Task: estimate the DFT (r2SCAN) result for Ca$_4$Bi$_2$O$_9$ (space group P$\bar{3}$c1).
Answer: rms displacement of Ca along c at 298 K 0.083 Å, √⟨u_⊥c²⟩ of Ca at 298 K 0.078 Å, rms displacement of Bi along c at 298 K 0.066 Å, √⟨u_⊥c²⟩ of Bi at 298 K 0.064 Å, rms displacement of O along c at 298 K 0.090 Å and √⟨u_⊥c²⟩ of O at 298 K 0.085 Å

Q: What does r2SCAN+rVV10 give for CdZnSe$_2$ (space group R3m)?
A: The rms displacement of Cd along c at 298 K is 0.134 Å, the √⟨u_⊥c²⟩ of Cd at 298 K is 0.147 Å, the rms displacement of Zn along c at 298 K is 0.124 Å, the √⟨u_⊥c²⟩ of Zn at 298 K is 0.127 Å, the rms displacement of Se along c at 298 K is 0.112 Å and the √⟨u_⊥c²⟩ of Se at 298 K is 0.119 Å.

Q: What does r2SCAN+rVV10 give for Cu$_3$TaTe$_3$S (space group R3m)?
A: The rms displacement of Cu along c at 298 K is 0.121 Å, the √⟨u_⊥c²⟩ of Cu at 298 K is 0.113 Å, the rms displacement of Ta along c at 298 K is 0.087 Å, the √⟨u_⊥c²⟩ of Ta at 298 K is 0.079 Å, the rms displacement of Te along c at 298 K is 0.108 Å and the √⟨u_⊥c²⟩ of Te at 298 K is 0.096 Å.

Q: What does r2SCAN+rVV10 give for RbSrCl3 (space group Pnma)?
A: The rms displacement of Rb along the a axis at 298 K is 0.175 Å, the square root of the b-axis mean-square displacement of Rb at 298 K is 0.213 Å, the rms displacement of Rb along c at 298 K is 0.206 Å, the rms displacement of Sr along the a axis at 298 K is 0.129 Å, the square root of the b-axis mean-square displacement of Sr at 298 K is 0.143 Å and the rms displacement of Sr along c at 298 K is 0.146 Å.

Q: What does r2SCAN+U give for alpha-NaFeO$_2$ (space group R$\bar{3}$m)?
A: The rms displacement of Na along c at 298 K is 0.083 Å, the √⟨u_⊥c²⟩ of Na at 298 K is 0.091 Å, the rms displacement of Fe along c at 298 K is 0.071 Å, the √⟨u_⊥c²⟩ of Fe at 298 K is 0.062 Å, the rms displacement of O along c at 298 K is 0.072 Å and the √⟨u_⊥c²⟩ of O at 298 K is 0.070 Å.

Task: estimate the DFT (r2SCAN) result for SrCu2GeS4 (space group P3221).
Answer: rms displacement of S along c at 298 K 0.096 Å and √⟨u_⊥c²⟩ of S at 298 K 0.097 Å

Task: estimate the DFT (r2SCAN) result for Ag$_2$MgGeS$_4$ (space group I$\bar{4}$).
Answer: rms displacement of Ag along c at 298 K 0.183 Å, √⟨u_⊥c²⟩ of Ag at 298 K 0.178 Å, rms displacement of Mg along c at 298 K 0.125 Å, √⟨u_⊥c²⟩ of Mg at 298 K 0.128 Å, rms displacement of Ge along c at 298 K 0.104 Å and √⟨u_⊥c²⟩ of Ge at 298 K 0.103 Å

Q: What does DFT (r2SCAN) give for LaBS3 (space group Pna21)?
A: The rms displacement of S along the a axis at 298 K is 0.114 Å, the square root of the b-axis mean-square displacement of S at 298 K is 0.103 Å and the rms displacement of S along c at 298 K is 0.102 Å.

Q: What does DFT (r2SCAN) give for Ba$_3$TiIr$_2$O$_9$ (space group P6$_3$/mmc)?
A: The rms displacement of Ba along c at 298 K is 0.086 Å, the √⟨u_⊥c²⟩ of Ba at 298 K is 0.078 Å, the rms displacement of Ti along c at 298 K is 0.064 Å, the √⟨u_⊥c²⟩ of Ti at 298 K is 0.066 Å, the rms displacement of Ir along c at 298 K is 0.052 Å and the √⟨u_⊥c²⟩ of Ir at 298 K is 0.054 Å.

Task: estimate the r2SCAN+rVV10 result for C$_4$H$_6$CuO$_6$ (space group P2$_1$/c).
Answer: rms displacement of C along the a axis at 298 K 0.128 Å, square root of the b-axis mean-square displacement of C at 298 K 0.152 Å, rms displacement of C along c at 298 K 0.135 Å, rms displacement of O along the a axis at 298 K 0.134 Å, square root of the b-axis mean-square displacement of O at 298 K 0.164 Å and rms displacement of O along c at 298 K 0.140 Å

Task: estimate the DFT (r2SCAN) result for alpha-NaFeO2-type SrHfN$_2$.
Answer: rms displacement of Sr along c at 298 K 0.069 Å, √⟨u_⊥c²⟩ of Sr at 298 K 0.067 Å, rms displacement of Hf along c at 298 K 0.058 Å, √⟨u_⊥c²⟩ of Hf at 298 K 0.068 Å, rms displacement of N along c at 298 K 0.066 Å and √⟨u_⊥c²⟩ of N at 298 K 0.069 Å

Q: What does r2SCAN+U give for MgNiPdF6 (space group P42nm)?
A: The rms displacement of F along c at 298 K is 0.090 Å and the √⟨u_⊥c²⟩ of F at 298 K is 0.111 Å.

Q: What does r2SCAN+rVV10 give for GaSiPS (space group P3m1)?
A: The rms displacement of Ga along c at 298 K is 0.113 Å, the √⟨u_⊥c²⟩ of Ga at 298 K is 0.093 Å, the rms displacement of Si along c at 298 K is 0.111 Å, the √⟨u_⊥c²⟩ of Si at 298 K is 0.084 Å, the rms displacement of P along c at 298 K is 0.115 Å and the √⟨u_⊥c²⟩ of P at 298 K is 0.085 Å.

Task: estimate the r2SCAN+U result for Magnéli phase V5O9 (space group P-1).
Answer: rms displacement of V along the a axis at 298 K 0.065 Å, square root of the b-axis mean-square displacement of V at 298 K 0.061 Å, rms displacement of V along c at 298 K 0.061 Å, rms displacement of O along the a axis at 298 K 0.075 Å, square root of the b-axis mean-square displacement of O at 298 K 0.074 Å and rms displacement of O along c at 298 K 0.074 Å

Q: What does DFT (r2SCAN) give for La$_4$Ga$_6$O$_{15}$ (space group Ima2)?
A: The rms displacement of O along the a axis at 298 K is 0.104 Å, the square root of the b-axis mean-square displacement of O at 298 K is 0.100 Å and the rms displacement of O along c at 298 K is 0.089 Å.

Q: What does r2SCAN+U give for VB$_2$O$_4$ (space group C2/c)?
A: The rms displacement of V along the a axis at 298 K is 0.052 Å, the square root of the b-axis mean-square displacement of V at 298 K is 0.056 Å, the rms displacement of V along c at 298 K is 0.054 Å, the rms displacement of B along the a axis at 298 K is 0.061 Å, the square root of the b-axis mean-square displacement of B at 298 K is 0.058 Å and the rms displacement of B along c at 298 K is 0.055 Å.

Task: estimate the DFT (r2SCAN) result for K$_3$Rh(C$_2$O$_4$)$_2$Cl$_2$·4H$_2$O (space group C2/m).
Answer: rms displacement of K along the a axis at 298 K 0.178 Å, square root of the b-axis mean-square displacement of K at 298 K 0.147 Å, rms displacement of K along c at 298 K 0.177 Å, rms displacement of Rh along the a axis at 298 K 0.123 Å, square root of the b-axis mean-square displacement of Rh at 298 K 0.104 Å and rms displacement of Rh along c at 298 K 0.118 Å

Task: estimate the r2SCAN+rVV10 result for C$_4$H$_4$BrN$_2$NaO$_3$ (space group C2/c).
Answer: rms displacement of O along the a axis at 298 K 0.151 Å, square root of the b-axis mean-square displacement of O at 298 K 0.186 Å, rms displacement of O along c at 298 K 0.145 Å, rms displacement of N along the a axis at 298 K 0.128 Å, square root of the b-axis mean-square displacement of N at 298 K 0.172 Å and rms displacement of N along c at 298 K 0.124 Å

Q: What does DFT (r2SCAN) give for Nd$_3$GaO$_6$ (space group Cmc2$_1$)?
A: The rms displacement of O along the a axis at 298 K is 0.085 Å, the square root of the b-axis mean-square displacement of O at 298 K is 0.081 Å and the rms displacement of O along c at 298 K is 0.078 Å.

Task: estimate the DFT (r2SCAN) result for Gd$_2$Ti$_4$O$_{11}$ (space group C2/c).
Answer: rms displacement of Gd along the a axis at 298 K 0.076 Å, square root of the b-axis mean-square displacement of Gd at 298 K 0.071 Å, rms displacement of Gd along c at 298 K 0.068 Å, rms displacement of Ti along the a axis at 298 K 0.070 Å, square root of the b-axis mean-square displacement of Ti at 298 K 0.064 Å and rms displacement of Ti along c at 298 K 0.069 Å

Task: estimate the DFT (r2SCAN) result for CaP$_2$S$_6$ (space group C2/c).
Answer: rms displacement of Ca along the a axis at 298 K 0.189 Å, square root of the b-axis mean-square displacement of Ca at 298 K 0.142 Å, rms displacement of Ca along c at 298 K 0.174 Å, rms displacement of P along the a axis at 298 K 0.108 Å, square root of the b-axis mean-square displacement of P at 298 K 0.133 Å and rms displacement of P along c at 298 K 0.113 Å

Task: estimate the r2SCAN+rVV10 result for SrMg$_5$Bi$_4$ (space group P$\bar{3}$m1).
Answer: rms displacement of Sr along c at 298 K 0.113 Å, √⟨u_⊥c²⟩ of Sr at 298 K 0.118 Å, rms displacement of Mg along c at 298 K 0.134 Å, √⟨u_⊥c²⟩ of Mg at 298 K 0.137 Å, rms displacement of Bi along c at 298 K 0.110 Å and √⟨u_⊥c²⟩ of Bi at 298 K 0.118 Å

Q: What does DFT (r2SCAN) give for ScIn$_2$AlO$_6$ (space group R3)?
A: The rms displacement of O along c at 298 K is 0.074 Å and the √⟨u_⊥c²⟩ of O at 298 K is 0.068 Å.

Task: estimate the DFT (r2SCAN) result for MnGaB (space group Cmmm).
Answer: rms displacement of B along the a axis at 298 K 0.059 Å, square root of the b-axis mean-square displacement of B at 298 K 0.078 Å and rms displacement of B along c at 298 K 0.069 Å